1. Ba2H2BrCl [P4mm]: DFT (r2SCAN) distance between the nearest barium and hydrogen atoms 2.67 angstrom, distance between the nearest barium and bromine atoms 3.32 angstrom, distance between the nearest barium and chlorine atoms 3.33 angstrom
2. Al3Ga8Mg3 [Immm]: DFT (r2SCAN) Im ε_inter at ħω = 3 eV 15, Im ε_inter at ħω = 5 eV 2.6
3. AlGa2PSb2 [P1], neutral Al(Ga) center (site 3 of 4), 36-atom supercell, referenced to the pure elements: DFT (r2SCAN) defect formation energy -0.26 eV
4. Al2InY2 [P4/mbm]: DFT (r2SCAN) CIELAB lightness 78, a* -2, color parameter b* 3, chroma (C*_ab) 3
5. NpRh2K2S6 [C2/m], recoil-free γ-ray resonance absorption by neptunium-237: DFT (r2SCAN) isomer shift (IS) at the Np site relative to NpAl2 -6 mm/s
6. CdScCsCl6 [P312], neutral Cd(i) center, 27-atom supercell, referenced to the pure elements: DFT (PBEsol) defect formation energy 1.29 eV
7. Ga2Ir2MgSc [P-3m1]: DFT (r2SCAN) reflectance dip wavelength 460 nm, dip reflectance 48 %
8. TcV2Si (210) [F-43m]: DFT (PBEsol) work function Φ 4.21 eV